crystal, symmetry, system, theory, remark, result
theta-Al2O3, -, N–Hf complex (N_{O}–Hf_{Al}), r²SCAN, -, lowest energy found at a separation of 3.5 Å relative to the nearest-neighbor pair (charge state 0) 0.46 eV; lowest energy found at a separation of 4.37 Å relative to the nearest-neighbor pair (charge state 0) 0.62 eV
zinc-blende CdTe, -, vacancy–I complex (V_{Cd}–I_{Te}), r²SCAN, -, lowest energy found at a separation of 5.44 Å relative to the nearest-neighbor pair (charge state -1) 0.37 eV
wurtzite ZnO, -, N–Cl complex (N_{O}–Cl_{O}), r²SCAN, -, lowest energy found at a separation of 4.56 Å relative to the nearest-neighbor pair (charge state 0) 0.11 eV
monoclinic HfO2, P21/c, Sc on Hf's site next to Sn on Hf's site, r²SCAN, -, lowest energy found at a separation of 4.54 Å relative to the nearest-neighbor pair (charge state -1) 0.02 eV
diamond cubic Si, Fd-3m, Sn on Si's site next to Sn on Si's site, r²SCAN, -, lowest energy found at a separation of 3.85 Å relative to the nearest-neighbor pair (charge state 0) -0.05 eV; lowest energy found at a separation of 4.52 Å relative to the nearest-neighbor pair (charge state 0) -0.11 eV; lowest energy found at a separation of 5.45 Å relative to the nearest-neighbor pair (charge state 0) -0.09 eV
diamond-cubic Ge, -, Si–In complex (Si_{Ge}–In_{Ge}), r²SCAN, -, lowest energy found at a separation of 4.01 Å relative to the nearest-neighbor pair (charge state -1) -0.04 eV; lowest energy found at a separation of 4.71 Å relative to the nearest-neighbor pair (charge state -1) -0.02 eV; lowest energy found at a separation of 5.68 Å relative to the nearest-neighbor pair (charge state -1) -0.02 eV
zinc-blende Si0.5Ge0.5, F-43m, "P–B complex (P_{Ge}–B_{Si}), ordered alloy structure", r²SCAN, B_Si–P_Ge(0) can rearrange into a lower defect, lowest energy found at a separation of 4.6 Å relative to the nearest-neighbor pair (charge state 0) 0.05 eV
hexagonal GaN, -, vacancy–Cd complex (V_{Ga}–Cd_{Ga}), r²SCAN, Cd_Ga–v_Ga(-4) may not be converged; Cd_Ga–v_Ga can rearrange into a lower defect, lowest energy found at a separation of 4.5 Å relative to the nearest-neighbor pair (charge state -4) -0.54 eV
2H-AlN, -, O–O complex (O_{N}–O_{N}), r²SCAN, -, lowest energy found at a separation of 4.37 Å relative to the nearest-neighbor pair (charge state +2) -0.21 eV
2H-WS2, P63/mmc, N on S's site next to a vacancy of S, r²SCAN, -, lowest energy found at a separation of 4.44 Å relative to the nearest-neighbor pair (charge state -1) 0.06 eV; lowest energy found at a separation of 4.74 Å relative to the nearest-neighbor pair (charge state -1) 0.09 eV
ZnGaInO4, P2/m, "Li–F complex (Li_{Zn}–F_{O}), ordered alloy structure", r²SCAN, -, lowest energy found at a separation of 3.85 Å relative to the nearest-neighbor pair (charge state 0) 0.41 eV; lowest energy found at a separation of 4.44 Å relative to the nearest-neighbor pair (charge state 0) 0.35 eV; lowest energy found at a separation of 4.95 Å relative to the nearest-neighbor pair (charge state 0) 0.32 eV
Cu2O, Pn-3m, Zn–N complex (Zn_{Cu}–N_{O}), r²SCAN, -, lowest energy found at a separation of 3.52 Å relative to the nearest-neighbor pair (charge state 0) -0.08 eV